Simulation summary

Formula	Space group	Method	Result
AgCd2GaS4	Pmn21, #31	DFT-PBEsol	volume of the unit cell (16 atoms) 365.5 Å³; volume per atom 22.84 Å³
Cs2InSb	Amm2, #38	DFT-PBEsol	volume of the unit cell 374.9 Å³; number of atoms in the cell 8; volume per atom 46.86 Å³
Ba2YNbO6	Fm-3m	DFT-r2SCAN	volume of the unit cell (40 atoms) 605.3 Å³; volume per atom 15.13 Å³
In2MoO5	C2/c, #15	r2SCAN+U	volume of the unit cell 1960 Å³; number of atoms in the cell 160
Rb2CuPdF6	I4/mmm	r2SCAN+U	volume of the unit cell (Z = 2) 298.0 Å³
rock salt rubidium iodide	-	HSE06+D3	volume of the unit cell 374.9 Å³; number of atoms in the cell 8
Pd3Sn	R-3m, #166	MACE-MPA-0 (machine-learned potential)	volume of the unit cell (hexagonal axes) 200.4 Å³; number of atoms in the cell 12
FeCo4ZnGa2	P4/mmm, #123	DFT (LDA)	volume of the unit cell 86.78 Å³; number of atoms in the cell 8
K2Si5S11	P1, #1	DFT-r2SCAN	volume of the unit cell (18 atoms) 421.0 Å³
GaAlH4S2BrCl5	P1, #1	r2SCAN+rVV10	volume of the unit cell 296.0 Å³; number of atoms in the cell 14
CuAl2VN4	I-42m, #121	r2SCAN+rVV10	volume of the unit cell 169.8 Å³; number of atoms in the cell 16
Ba2(O2)F2	C2/m, #12	r2SCAN+rVV10	volume of the unit cell 212.8 Å³; number of atoms in the cell 12
SrGaP	P4/nmm, #129	DFT-PBEsol	volume of the unit cell 155.9 Å³; number of formula units Z 2
TaNbB2	Amm2, #38	DFT-PBEsol	volume of the unit cell (8 atoms) 89.18 Å³
CdTi(BO3)2	R-3c, #167	r2SCAN+rVV10	volume of the unit cell (hexagonal axes) 606.0 Å³; number of formula units Z 6
Cu6GaSn	Pmm2	DFT-r2SCAN	volume of the unit cell (Z = 1) 104.7 Å³